Calculated properties

La4RuN (C2/m)
functional: r²SCAN+rVV10
monolayer thickness t (top to bottom atomic plane): 2.99 Å
interlayer spacing in the crystal: 6.42 Å
shortest interlayer contact distance d_min: 4.19 Å